Simulation summary

Bi2 La1 Sb2 (Cmcm, #63) | r2SCAN+rVV10 | bandwidth of hyperbolic dispersion 0.00 eV | mean interband ε″ (800–2500 nm) 43
Al4 La1 Sc3 (Pmma, #51) | r²SCAN | bandwidth of hyperbolic dispersion 0.00 eV | mean interband ε″ (800–2500 nm) 35
Co5 Fe1 (P4/mmm, #123) | r²SCAN | bandwidth of hyperbolic dispersion 0.00 eV | mean interband ε″ (800–2500 nm) 29
Ag4 Ge3 Mg1 Sr2 (P-4m2, #115) | r²SCAN | bandwidth of hyperbolic dispersion 0.00 eV | mean interband ε″ (800–2500 nm) 30
Rh4 Ru1 (I4/m, #87) | r²SCAN | bandwidth of hyperbolic dispersion 0.00 eV | mean interband ε″ (800–2500 nm) 80
Ga1 Ge3 La2 Pt4 (P-4m2, #115) | r²SCAN | bandwidth of hyperbolic dispersion 0.00 eV | mean interband ε″ (800–2500 nm) 36
Ge2 Y3 Zn9 (Immm, #71) | r²SCAN | bandwidth of hyperbolic dispersion 0.00 eV | mean interband ε″ (800–2500 nm) 43
LaBi3 (I4/mmm) | r2SCAN+rVV10 | bandwidth of hyperbolic dispersion 0.00 eV | mean interband ε″ (800–2500 nm) 43
Ca2 Ni1 Rh3 Sb4 (P-4m2, #115) | r²SCAN | bandwidth of hyperbolic dispersion 0.00 eV | mean interband ε″ (800–2500 nm) 32
Bi1 Pt2 Y2 (P4/mbm, #127) | r²SCAN | bandwidth of hyperbolic dispersion 0.00 eV | mean interband ε″ (800–2500 nm) 29
Rh5 Y1 Zr4 (P4/mmm, #123) | r²SCAN | bandwidth of hyperbolic dispersion 0.00 eV | mean interband ε″ (800–2500 nm) 35
Au8 Ga2 Sn1 (C2/m, #12) | r²SCAN | bandwidth of hyperbolic dispersion 0.00 eV | mean interband ε″ (800–2500 nm) 53